Computed values

| compound | symmetry | method | result |
|---|---|---|---|
| La3Pt2Si3 | Cmcm | r2SCAN | interband imaginary permittivity ε″ at 3 eV 11; interband imaginary permittivity ε″ at 5 eV 8.9 |
| HfFeRhSn | F-43m | r2SCAN | interband imaginary permittivity ε″ at 3 eV 14; interband imaginary permittivity ε″ at 5 eV 12 |
| manganese | Cmcm | r2SCAN | interband imaginary permittivity ε″ at 0.5 eV 29; interband imaginary permittivity ε″ at 0.75 eV 42; interband imaginary permittivity ε″ at 1 eV 27; interband imaginary permittivity ε″ at 1.25 eV 16; interband imaginary permittivity ε″ at 1.5 eV 12; interband imaginary permittivity ε″ at 2 eV 11 |
| Pd5BiTe | P4/mmm | r2SCAN | interband imaginary permittivity ε″ at 0.5 eV 44; interband imaginary permittivity ε″ at 0.75 eV 32; interband imaginary permittivity ε″ at 1 eV 22; interband imaginary permittivity ε″ at 1.25 eV 24; interband imaginary permittivity ε″ at 1.5 eV 25; interband imaginary permittivity ε″ at 2 eV 14 |
| TiTa2Al | P4/mmm | r2SCAN | interband imaginary permittivity ε″ at 0.5 eV 49; interband imaginary permittivity ε″ at 0.75 eV 52; interband imaginary permittivity ε″ at 1 eV 45; interband imaginary permittivity ε″ at 1.25 eV 33; interband imaginary permittivity ε″ at 1.5 eV 31; interband imaginary permittivity ε″ at 2 eV 27 |
| In6Ga3Sn | R32 | r2SCAN | interband imaginary permittivity ε″ at 0.5 eV 160; interband imaginary permittivity ε″ at 0.75 eV 119; interband imaginary permittivity ε″ at 1 eV 94; interband imaginary permittivity ε″ at 1.25 eV 68; interband imaginary permittivity ε″ at 1.5 eV 46; interband imaginary permittivity ε″ at 2 eV 23 |
| chromium aluminum carbide | R-3m | r2SCAN | interband imaginary permittivity ε″ at 0.5 eV 61; interband imaginary permittivity ε″ at 0.75 eV 52; interband imaginary permittivity ε″ at 1 eV 29; interband imaginary permittivity ε″ at 1.25 eV 29; interband imaginary permittivity ε″ at 1.5 eV 24; interband imaginary permittivity ε″ at 2 eV 22 |
| Ca2YAg3 | P4/mmm | r2SCAN | interband imaginary permittivity ε″ at 0.5 eV 84; interband imaginary permittivity ε″ at 0.75 eV 37; interband imaginary permittivity ε″ at 1 eV 15; interband imaginary permittivity ε″ at 1.25 eV 8.1; interband imaginary permittivity ε″ at 1.5 eV 6.5; interband imaginary permittivity ε″ at 2 eV 6.7 |
| Mg3Si2 | P43212 | r2SCAN | interband imaginary permittivity ε″ at 3 eV 21; interband imaginary permittivity ε″ at 5 eV 4.8 |
| YCuSi | P-6m2 | r2SCAN | interband imaginary permittivity ε″ at 3 eV 3.9; interband imaginary permittivity ε″ at 5 eV 10 |
| PtGaO4 | I41md | r2SCAN | interband imaginary permittivity ε″ at 0.5 eV 31; interband imaginary permittivity ε″ at 0.75 eV 13; interband imaginary permittivity ε″ at 1 eV 5.6; interband imaginary permittivity ε″ at 1.25 eV 8.7; interband imaginary permittivity ε″ at 1.5 eV 4.8; interband imaginary permittivity ε″ at 2 eV 1.8 |
| Mg2Rh3Ir3B4 | Pm | r2SCAN | interband imaginary permittivity ε″ at 3 eV 10; interband imaginary permittivity ε″ at 5 eV 8.3 |